First-principles data

According to HSE06 hybrid DFT, IrTiP (space group P-62m, no. 189) has a calculated band-gap energy of 0.00 eV.

According to HSE06 hybrid DFT, BiMgCs (space group Pnma, no. 62) has a calculated band-gap energy of 0.62 eV.

As measured, NbS2 (2H, P63/mmc) at ambient pressure has a band gap of 0 eV (a metal, no gap). At the DFT-LDA level, 3R-NbS2 (at 2 GPa) shows a calculated band-gap energy of 0.00 eV.

According to HSEsol, C16H14IN3Te2 (space group P1, no. 1) has a calculated band-gap energy of 2.77 eV.

According to HSE06 hybrid DFT, Cr5O12 (space group R-3c) has a calculated band-gap energy of 3.19 eV.

According to DFT (PBEsol), the (10-10) surface of Sc2Fe3Al (space group P63/mmc) (8.6 Å film) has a calculated band-gap energy of 0.00 eV.

At the r2SCAN meta-GGA level, Au4Ta (space group I4/mmm, no. 139) shows a calculated band-gap energy of 0.00 eV.

At the HSE06 hybrid DFT level, AlCr4Ta5 (space group P4/mmm, no. 123) shows a calculated band-gap energy of 0.00 eV.

At the DFT (PBEsol) level, AlGa3As3Sb (space group R3m, no. 160) (-2.4% biaxial strain in the (0001) plane) shows a calculated band-gap energy of 0.00 eV.

According to r2SCAN meta-GGA, InLaSr (space group P3m1, no. 156) has a calculated band-gap energy of 0.00 eV.

According to MS-PBEl, BiSnInAg3 (space group R3, no. 146) (+4.5% shear strain between [0001] and [1-100]) has a calculated band-gap energy of 0.00 eV.

At the r2SCAN meta-GGA level, η-Nb3Fe3N (space group Fd-3m) shows a calculated band-gap energy of 0.00 eV.

At the HSEsol level, TaTlSr2O6 (space group Fm-3m, no. 225) shows a calculated band-gap energy of 4.65 eV.

According to r2SCAN+rVV10, Np3LiNa2Se6 (space group C2/m, no. 12) has a calculated band-gap energy of 0.59 eV.

In the lab, CsInTe2 (I4/mcm) shows a band gap of 2.16 eV. According to HSE06 hybrid DFT, CsInTe2 (space group I4/mcm) has a calculated band-gap energy of 1.93 eV.

According to B1WC, Al3Fe (space group P42/mnm, no. 136) has a calculated band-gap energy of 0.87 eV.

At the r2SCAN meta-GGA level, Zn4PbS3Se2 (space group I4mm, no. 107) shows a calculated band-gap energy of 0.00 eV.

According to HSE06 hybrid DFT, BiAsS3 (space group Pnma, no. 62) has a calculated band-gap energy of 1.18 eV.

At the r2SCAN meta-GGA level, Ba2Zn(P3O9)2(O2)5 (space group C2/c) shows a calculated band-gap energy of 1.82 eV.

At the HSE06 hybrid DFT level, Pd3Zn2Si (space group Cmmm) shows a calculated band-gap energy of 0.00 eV.

At the HSE06 hybrid DFT level, SrLi2In2P2 (space group R-3m, no. 166) (on the lattice of Na2Li2SrP2) shows a calculated band-gap energy of 0.00 eV.

At the r2SCAN meta-GGA level, Tl6ZnCs6Ge6 (space group R-3m, no. 166) shows a calculated band-gap energy of 0.57 eV.

At the HSE06 hybrid DFT level, AlHf2Si2(100) surface (space group Immm, no. 71) (3.8 Å film) shows a calculated band-gap energy of 0.00 eV.

According to HSE06 hybrid DFT, NaSb(PO4)2 (space group C2/m) has a calculated band-gap energy of 4.54 eV.

According to r2SCAN meta-GGA, CaBaB2O5 (space group P21/c, no. 14) has a calculated band-gap energy of 5.18 eV.

According to HSE06 hybrid DFT, GeSi2 (space group P-3m1) (+1.2% biaxial strain in the (0001) plane) has a calculated band-gap energy of 0.74 eV.

At the evGW0@r2SCAN level, Al3BAs3P (space group Cm, no. 8) shows a calculated band-gap energy of 1.85 eV.

At the MS-PBEl level, ZrSc8N6 (space group R-3, no. 148) (at 4.5 GPa) shows a calculated band-gap energy of 0.00 eV.

According to r2SCAN meta-GGA, Au3Zr5 (space group P4/mmm, no. 123) has a calculated band-gap energy of 0.00 eV.

At the r2SCAN meta-GGA level, Au8PdAgSr2 (space group P-6m2, no. 187) (1 + 1 superlattice) shows a calculated band-gap energy of 0.00 eV.

According to HSE06 hybrid DFT, Zn2HgSnS4 (space group I-42m, no. 121) (-2% biaxial strain in the (001) plane) has a calculated band-gap energy of 1.88 eV.

According to r2SCAN meta-GGA, Au3In (space group Fm-3m, no. 225) has a calculated band-gap energy of 0.00 eV.